DFT results

[DFT (LDA)] ScAlO3 (scandium aluminate) (space group R32): volume of the unit cell (hexagonal axes, 30 atoms) = 294.5 Å³, volume per atom = 9.816 Å³
[DFT-HSE06] Ho2MgZrO6 (space group P2_1/c): volume of the unit cell (20 atoms) = 241.2 Å³
[DFT-PBEsol] SnSi3Ge4 (space group P3m1): volume of the unit cell = 366.2 Å³, number of formula units Z = 2
[DFT-PBEsol] Na2SrSiO4 (space group I-42m): volume of the unit cell (16 atoms) = 209.5 Å³
[DFT-r2SCAN] Ho2SbTe (space group P-6m2): volume of the unit cell = 118.9 Å³, number of formula units Z = 1, volume per atom = 29.73 Å³
[DFT-r2SCAN] BaSr2Pd9 (space group R-3m): volume of the unit cell (hexagonal axes, Z = 3) = 708.8 Å³
[GAM] ordered PtS0.5Se0.5 (space group P-4m2): volume of the unit cell (4 atoms) = 82.90 Å³, volume per atom = 20.72 Å³
[DFT-PBEsol] TaNbGe (space group P3m1): volume of the unit cell = 53.25 Å³, number of atoms in the cell = 3
[HSE12s+SOC] Ti4TaWAl6 (space group C2/m): volume of the unit cell (Z = 2) = 380.2 Å³
[SOGGA] Ca4Te3O (space group Pm-3m): volume of the unit cell = 221.5 Å³, number of formula units Z = 1
[DFT-r2SCAN] CuNi2SnTe2 (space group P6_3/mmc): volume of the unit cell = 224.9 Å³, number of atoms in the cell = 12, volume per atom = 18.74 Å³
[DFT-PBEsol] BaMn4InO7 (space group F-43m): volume of the unit cell = 694.6 Å³, number of formula units Z = 4
[r²SCAN+rVV10] Pr2TlSb4 (space group P-4m2): volume of the unit cell = 216.4 Å³, number of atoms in the cell = 7
[r²SCAN+U] Li2MgIn2VO6 (space group C2/m): volume of the unit cell = 251.0 Å³, number of atoms in the cell = 24
[DFT-r2SCAN] MgZn3Hf4N8 (space group C2): volume of the unit cell = 433.7 Å³, number of formula units Z = 2
[DFT-r2SCAN] Y2CoAuO6 (space group R-3): volume of the unit cell (hexagonal axes) = 355.0 Å³, number of atoms in the cell = 30